At the HISS+SOC level, ZrMo2AlN4 (P3m1) (on the lattice of WMo2AlN4) shows an electronic density of states near the Fermi level (within about 0.2 eV) of 0.324 states/eV per atom. According to r²SCAN, ordered TiCuGe₀.₅Si₀.₅Sb (P-4m2) has an electronic density of states near the Fermi level (within about 0.2 eV) of 0.283 states/eV per atom, a G_VRH of 53.35 GPa, a VRH Young's modulus of 137.2 GPa, a C11 of 184.9 GPa, a C12 of 89.01 GPa and a C13 of 78.73 GPa. According to PBEsol, Mo₂TiSi₂C₅ (R3m) (-2% biaxial strain in the (0001) plane) has an electronic density of states near the Fermi level (within about 0.2 eV) of 0.442 states/eV per atom, a strain-induced change in total energy of 11.23 meV atom⁻¹ and an average in-plane stress (tensile positive) of -7.739 GPa. According to r2SCAN+SOC, CuTaTi (P4/nmm) (at 3 GPa) has an electronic density of states near the Fermi level (within about 0.2 eV) of 0.905 states/eV per atom. According to optB88-vdW, rock-salt HgSe (Fm-3m) (at 4.5 GPa) has an electronic density of states near the Fermi level (within about 0.2 eV) of 0.522 states/eV per atom and an average electron speed at the Fermi level of 6.815 10⁵ m/s. According to r²SCAN, the (1 1 0) facet of Ir₂O₂F₃ (C2/c) (8.7 Å film) has an electronic density of states near the Fermi level (within about 0.2 eV) of 0.575 states/eV per atom. At the r²SCAN level, Cr₅Ti (C2/m) (on the lattice of TiV5) shows an electronic density of states near the Fermi level (within about 0.2 eV) of 0.773 states/eV per atom. At the PBEsol level, Hf4MoN4 (I4/m) shows an electronic density of states near the Fermi level (within about 0.2 eV) of 0.213 states/eV per atom, a G_VRH of 156.8 GPa, a VRH Young's modulus of 391.9 GPa, a C11 of 494.9 GPa, a C12 of 196.3 GPa and a C13 of 96.35 GPa. According to PBEsol, Zr3NiO (Cmcm) (+1.5% biaxial strain in the (010) plane) (remark: doubtful: the average over energy may be far from the value at the Fermi level itself, and can even change the other way) has an electronic density of states near the Fermi level (within about 0.2 eV) of 0.676 states/eV per atom. At the HSE06+D3(BJ) level, Hf2ZrSeTe5 (P3m1) shows an electronic density of states near the Fermi level (within about 0.2 eV) of 0.114 states/eV per atom. According to r²SCAN, ErP (P6₃/mmc) has an electronic density of states near the Fermi level (within about 0.2 eV) of 2.393 states/eV per atom, an average electron speed at the Fermi level of 0.295 10⁵ m/s, a spin polarization around the Fermi energy of -96.66 % and a largest atomic spin magnetic moment of 2.924 μB. Experimentally, ErP (NaCl type) has an ordered moment of 5.7 μB (for Er, low temperature, neutron diffraction). According to LDA, HfGe₂ (Fddd) (on the lattice of TiGe2) has an electronic density of states near the Fermi level (within about 0.2 eV) of 0.284 states/eV per atom. According to PBEsol, Ti2GaO (R3m) has an electronic density of states near the Fermi level (within about 0.2 eV) of 0.642 states/eV per atom and an average electron speed at the Fermi level of 2.147 10⁵ m/s. At the r2SCAN+D3(BJ)-ATM level, Ga₂Ag₂LaSr (P-3m1) (+2.4% uniaxial strain along [11-20]) shows an electronic density of states near the Fermi level (within about 0.2 eV) of 0.804 states/eV per atom and a tension-positive uniaxial stress of 1.094 GPa. At the PBEsol level, the (10-10) facet of Sn₂CuCo (P-3m1) (10.3 Å film) shows an electronic density of states near the Fermi level (within about 0.2 eV) of 0.734 states/eV per atom. According to rev-vdW-DF2, Fe2P-type Pd₂Ge (-3% biaxial strain in the (0001) plane, other dimensions held) has an electronic density of states near the Fermi level (within about 0.2 eV) of 0.207 states/eV per atom, a strain-induced change in total energy of 34.55 meV atom⁻¹ and an average in-plane stress (tensile positive) of -13.16 GPa. According to HISS, PbGaZn₂Li (I-4m2) has an electronic density of states near the Fermi level (within about 0.2 eV) of 0.229 states/eV per atom. At the PBEsol level, InIr₃ (Pm-3m) shows an electronic density of states near the Fermi level (within about 0.2 eV) of 1.022 states/eV per atom, a G_VRH of 96.04 GPa, a VRH Young's modulus of 258.4 GPa, a C11 of 351.2 GPa, a C12 of 242.6 GPa and a C44 of 140.6 GPa. At the optB86b-vdW level, Cu₂AgAl (P4mm) shows an electronic density of states near the Fermi level (within about 0.2 eV) of 0.265 states/eV per atom and an average electron speed at the Fermi level of 11.10 10⁵ m/s. According to r²SCAN, BiFeLa₃ (R3m) (+2% biaxial strain in the (0001) plane) has an electronic density of states near the Fermi level (within about 0.2 eV) of 0.812 states/eV per atom, a strain-induced change in total energy of 7.772 meV atom⁻¹ and an average in-plane stress (tensile positive) of 2.069 GPa. At the vdW-DF2 level, GaAgTi (P4/nmm) shows an electronic density of states near the Fermi level (within about 0.2 eV) of 0.684 states/eV per atom. According to HISS, the (1 0 0) facet of Cu₃Ni₂Y₂ (C2/m) (8.8 Å film) has an electronic density of states near the Fermi level (within about 0.2 eV) of 0.374 states/eV per atom. At the PBEsol level, CuNi₂Ta (P4/mmm) shows an electronic density of states near the Fermi level (within about 0.2 eV) of 1.042 states/eV per atom, an average electron speed at the Fermi level of 2.328 10⁵ m/s, an intraband plasma frequency ωp (isotropic average) of 4.375 eV, an ωp (basal plane) of 4.441 eV, an intraband plasma frequency ωp (E ∥ c) of 4.241 eV and a direction-averaged resistivity scaling figure of merit (ρ0λ) of 8.713 10⁻¹⁶ Ω m². At the PBEsol level, WNbB₂ (Pmc2₁) shows an electronic density of states near the Fermi level (within about 0.2 eV) of 0.374 states/eV per atom, a G_VRH of 196.7 GPa, a VRH Young's modulus of 489.1 GPa, a νH of 0.243, a longitudinal wave speed cL in a polycrystal of 7.079 km s⁻¹ and a polycrystalline shear wave velocity of 4.123 km s⁻¹. According to PBEsol, TiFeCoSi (F-43m) has an electronic density of states near the Fermi level (within about 0.2 eV) of 0.500 states/eV per atom, an average electron speed at the Fermi level of 2.205 10⁵ m/s, a spin polarization around the Fermi energy of 94.67 % and a largest atomic spin magnetic moment of 0.585 μB. At the r²SCAN level, MnTiSb (P4/nmm) shows an electronic density of states near the Fermi level (within about 0.2 eV) of 0.491 states/eV per atom. According to MS1, L12 Ru₃Nb has an electronic density of states near the Fermi level (within about 0.2 eV) of 1.060 states/eV per atom and an average electron speed at the Fermi level of 5.074 10⁵ m/s. According to r²SCAN, NiRu₃W₂ (Cm) has an electronic density of states near the Fermi level (within about 0.2 eV) of 1.013 states/eV per atom. According to r²SCAN, Ni₃Te₄ (C2/m) has an electronic density of states near the Fermi level (within about 0.2 eV) of 0.562 states/eV per atom. At the AM05 level, In₂Ni (P4/mmm) shows an electronic density of states near the Fermi level (within about 0.2 eV) of 0.504 states/eV per atom and an average electron speed at the Fermi level of 7.303 10⁵ m/s. At the r²SCAN level, GaInYLa (P4mm) shows an electronic density of states near the Fermi level (within about 0.2 eV) of 0.548 states/eV per atom, an average electron speed at the Fermi level of 4.247 10⁵ m/s, an intraband plasma frequency ωp (isotropic average) of 3.660 eV, an ωp (basal plane) of 3.895 eV, an intraband plasma frequency ωp (E ∥ c) of 3.138 eV and a direction-averaged resistivity scaling figure of merit (ρ0λ) of 20.21 10⁻¹⁶ Ω m². According to TM, TiAg (P-6m2) has an electronic density of states near the Fermi level (within about 0.2 eV) of 0.745 states/eV per atom.